First-principles data

KZn(HSO4)(SO4)·2H2O (P1, no. 1) by DFT (r2SCAN) → principal EFG component V_zz at the K site -1.91 ×10²¹ V/m², asymmetry parameter η of the K EFG tensor 0.99, K quadrupolar coupling constant C_Q (absolute value) 2.78 MHz, highest K NQR frequency 1.60 MHz, principal EFG component V_zz at the Zn site 1.02 ×10²¹ V/m², asymmetry parameter η of the Zn EFG tensor 0.96
ZnAg2F8 (P21/c, no. 14) by DFT (r2SCAN) → rms displacement of F along the a axis at 298 K 0.135 angstrom, rms vibrational amplitude of F in the b direction at 298 K 0.155 angstrom, r.m.s. amplitude of thermal vibration of F along the c-axis at T = 298 K 0.131 angstrom
FePrGe3 (I4mm, no. 107) by DFT (r2SCAN) → mean Bader charge on praseodymium atoms 1.55 e, mean Bader charge on iron atoms -0.19 e, mean Bader charge on germanium atoms -0.45 e
tetragonal Hf2Si(001)/cubic KBr(100) by r²SCAN+rVV10 → minimum interfacial distance 2.99 angstrom, interface dipole Δ 3.08 eV
CuSrO2 (Cmcm, no. 63) by PBEsol+SOC → density of states within about 0.2 eV of the Fermi energy 0.721 states/eV per atom, maximum local spin moment 0.175 Bohr magnetons, largest magnitude of the atomic orbital moment μ_L 0.020 Bohr magnetons
Al2CaSrSi2N6 (P1, no. 1), hole transport by r²SCAN+SOC → thermopower S with 1e+18 carriers/cm³ at 900 K 707 uV/K, thermopower S with 1e+19 carriers/cm³ at 900 K 509 uV/K, thermopower S with 1e+20 carriers/cm³ at 900 K 312 uV/K, thermopower S with 1e+21 carriers/cm³ at 900 K 135 uV/K
Pt4S2Se3Te3 (Pm, no. 6), substitutional I impurity at the Te site (ITe) (site 2 of 3), 8.33% I by r²SCAN+D3(BJ) → unit cell dimension a 5.242 angstrom, unit cell dimension b 3.811 angstrom, cell parameter along the c axis 13.16 angstrom, ⟨d⟩ from the doped site to its 3 NNs 2.732 angstrom, lattice volume change on a per-atom basis 1.227 %
InAg2PtSc4 (R-3m, no. 166), (10-11) surface, top layer In, then Sc and, on the other side, top layer Sc, then Ag, Sc and Pt by DFT (r2SCAN) → average surface energy of the two slab faces 1.43 J/m2, half the trace of the mean surface stress tensor (tensile positive) 1.2 N/m